First-principles data

When Sc6C2ON2 (C2/m) is calculated with r2SCAN meta-GGA, the ⟨V_Bader⟩(Sc) is 10.2 Å^3, the ⟨V_Bader⟩(C) is 16.9 Å^3, the ⟨V_Bader⟩(O) is 13.1 Å^3 and the ⟨V_Bader⟩(N) is 15.1 Å^3.

We ran r2SCAN meta-GGA on a (001)-oriented surface of Sr2Zn4Ga3Sn (P-4m2) (half a plane of Zn termination above GaSn) and found that its work function Φ is 4.4 eV.

We ran r²SCAN with spin–orbit coupling on V3AuN (Pm-3m) and found that its orbital moment μL of V with magnetisation parallel to [111] is -0.021 Bohr magnetons and its orbital moment μL of V with magnetisation parallel to [1 −1 0] is -0.016 Bohr magnetons.

When anti-PbCl2-type Cs2S(100) covered by cubic LaZn(100) is calculated with r²SCAN+rVV10, the closest atomic contact across the interface is 2.29 Å and the interface dipole is 3.01 eV.

When PbCuAsO4 (P-1) is calculated with r2SCAN meta-GGA, the electronic part of the relative permittivity (εel) is 4.29, the ε_ion is 8.61, the optical index n is 2.07, the Δn is 0.101, the below-bandgap Fresnel reflectance is 0.122 and the αe is 13.4 Å³ per formula unit.

When TiNb3In2C2 (P3m1) is calculated with r2SCAN meta-GGA, the atomic volume is 16 Å³ per atom.

We ran r²SCAN with spin–orbit coupling on p-type carriers in Ag2ZnSnTeS3 (Cm) (remark: The undoped crystal's own electrons and holes change the coefficient by 10 μV/K or more up to 10¹⁹ per cm³ at 600 K and up to 10²⁰ at 900 K, and the second set's often at heavier doping and lower temperature too. Those values, of which some even have their sign reversed, hang on the gap, and on giving electrons and holes the same relaxation time. r2SCAN usually makes a gap too narrow. HSE06 gives these bands a gap of 0.89 eV) and found that its thermopower S with 1e+18 carriers/cm³ at 300 K is 618 μV/K, its thermopower S with 1e+19 carriers/cm³ at 300 K is 422 μV/K, its thermopower S with 1e+20 carriers/cm³ at 300 K is 231 μV/K and its thermopower S with 1e+21 carriers/cm³ at 300 K is 73 μV/K.

When Pr5B2C5 (P4/ncc) is calculated with r2SCAN meta-GGA, the bulk modulus K is 97 GPa.

We ran Stillinger-Weber (force field) on Cd2Hg2ZnTe5 (Imm2) and found that its wavenumber of the lowest-lying optical phonon at the Brillouin zone centre (negative if imaginary) is 32.56 cm-1.

When Sc3RhN (Cmcm) is calculated with r2SCAN meta-GGA, the optical dielectric constant (real part, 633 nm) is -0.55 and the ε″(633 nm) is 10.

When I on O's site in NdBi2O4I (P4/mmm) is calculated with r²SCAN with HSE06 band edges (remark: 4f levels left out), the trap level Et − Ev (1+/0) is 2.04 eV and the trap depth Ec − Et (1+/0) is 0.00 eV.

When W3MoS8 (P-6m2) (at 300 kelvin) is calculated with r²SCAN+rVV10, the median heat-carrier MFP is 370 nm, the median group speed of heat-conducting phonon modes is 3.0 km/s and the median phonon lifetime (heat-carrying modes) is 81 ps.